tetragonal Ru4Pt2CoNiAl8 (I4/mmm, tetragonal) | DFT-PBEsol | cell volume (Z = 2): 417.8 Å³
orthorhombic Na2HgGeO4 (Pmm2, orthorhombic) | DFT-PBEsol | cell volume V: 95.47 Å³ | number of formula units Z: 1